Calculated properties

rhombohedral zirconium palladium nitride (Zr₂PdN) [R3m] by GGA-PBEsol → orientationally averaged ρλ figure of merit 16.83 10⁻¹⁶ Ω m², in-plane ρ0 × λ (⊥ c) 12.45 10⁻¹⁶ Ω m², ρλ product along [001] 57.04 10⁻¹⁶ Ω m², ν_VRH 0.342, longitudinal wave speed cL in a polycrystal 5.617 km s⁻¹, transverse acoustic velocity vT in polycrystalline form 2.750 km s⁻¹